Simulation summary

LDA run on ZrNb2MoN4 (P-6m2, #187) finished: unit cell volume (Z = 1) = 84.64 Å³
r²SCAN run on Cu2Mg3ZnO6 (C2/m, #12) finished: unit cell volume = 230.9 Å³, number of formula units Z = 2
revPBE0 run on BaAgAuF6 (C2, #5) finished: unit cell volume = 366.3 Å³, number of formula units Z = 2, volume per atom = 20.35 Å³
GGA-PBEsol run on Pd12CoSn3 (P4/mmm, #123) finished: unit cell volume (16 atoms) = 243.5 Å³